Calculated properties

When monoclinic Ca2GaNbO6 (C2/m) is calculated with r²SCAN, the shear modulus is 91.2 GPa, the Young's modulus is 235 GPa, the Poisson ratio is 0.29, the density is 4.88 g/cm³, the hydrostatic bulk modulus is 182 GPa and the universal anisotropy index is 0.10. When monoclinic Ga2I8Pd (C2/m) is calculated with r²SCAN+rVV10, the shear modulus is 6.0 GPa, the Young's modulus is 15.2 GPa, the Poisson ratio is 0.26, the density is 4.88 g/cm³, the hydrostatic bulk modulus is 9.5 GPa and the universal anisotropy index is 1.3. When NbFeIr2 (P4/mmm) is calculated with r²SCAN, the shear modulus is 133 GPa, the Young's modulus is 342 GPa, the Poisson ratio is 0.29, the density is 15.3 g/cm³, the hydrostatic bulk modulus is 265 GPa and the universal anisotropy index is 0.37. When Mg5Nb4O15 (P-3c1) is calculated with r²SCAN, the shear modulus is 41 GPa and the Young's modulus is 114 GPa. We ran r²SCAN+rVV10 on SiSe (C2) and found that its shear modulus is 10.4 GPa, its Young's modulus is 27.3 GPa, its Poisson ratio is 0.32, its density is 3.39 g/cm³, its hydrostatic bulk modulus is 18.7 GPa and its universal anisotropy index is 12. We ran r²SCAN on tetragonal AlPt2Zn (I4/mmm) and found that its shear modulus is 79.6 GPa, its Young's modulus is 211 GPa, its Poisson ratio is 0.33, its density is 14.1 g/cm³, its hydrostatic bulk modulus is 205 GPa and its universal anisotropy index is 0.54. We ran r²SCAN on hexagonal CSScZr (P6_3mc) and found that its shear modulus is 113 GPa, its Young's modulus is 271 GPa, its Poisson ratio is 0.20, its density is 4.86 g/cm³, its hydrostatic bulk modulus is 153 GPa and its universal anisotropy index is 0.00. When Sc3CuAl2 (P4/mmm) is calculated with r²SCAN, the shear modulus is 49.5 GPa, the Young's modulus is 124 GPa, the Poisson ratio is 0.26, the density is 3.76 g/cm³, the hydrostatic bulk modulus is 85.6 GPa and the universal anisotropy index is 2.2. We ran r²SCAN on monoclinic ordered YGa1.5Al0.5 (Cm) and found that its shear modulus is 57.0 GPa, its Young's modulus is 138 GPa, its Poisson ratio is 0.22, its density is 5.64 g/cm³, its hydrostatic bulk modulus is 80.4 GPa and its universal anisotropy index is 0.43. When triclinic As3H5O10 (P-1) is calculated with r²SCAN+rVV10, the shear modulus is 21.7 GPa, the Young's modulus is 53.0 GPa, the Poisson ratio is 0.22, the density is 3.63 g/cm³, the hydrostatic bulk modulus is 27.8 GPa and the universal anisotropy index is 3.8. When hexagonal AuMgZn (P6_3/mmc) is calculated with r²SCAN, the shear modulus is 35.3 GPa, the Young's modulus is 93.6 GPa, the Poisson ratio is 0.33, the density is 9.35 g/cm³, the hydrostatic bulk modulus is 85.0 GPa and the universal anisotropy index is 0.49. When Hf4ZnC2Bi2 (R3m) is calculated with r²SCAN, the shear modulus is 34 GPa and the Young's modulus is 87 GPa. When rhombohedral GaPd2RhSc4 (R-3m) is calculated with r²SCAN, the shear modulus is 40.6 GPa, the Young's modulus is 109 GPa, the Poisson ratio is 0.34, the density is 6.59 g/cm³, the hydrostatic bulk modulus is 117 GPa and the universal anisotropy index is 0.29. We ran r²SCAN on tetragonal Al4ScTi2 (I4/mmm) and found that its shear modulus is 71.5 GPa, its Young's modulus is 175 GPa, its Poisson ratio is 0.22, its density is 3.37 g/cm³, its hydrostatic bulk modulus is 104 GPa and its universal anisotropy index is 0.48. When tetragonal AuCo2Dy5 (I4/mcm) is calculated with r²SCAN, the shear modulus is 12 GPa and the Young's modulus is 34 GPa. We ran r²SCAN on orthorhombic CaO4Te (Pbcn) and found that its shear modulus is 44.3 GPa, its Young's modulus is 115 GPa, its Poisson ratio is 0.30, its density is 4.63 g/cm³, its hydrostatic bulk modulus is 91.7 GPa and its universal anisotropy index is 0.72.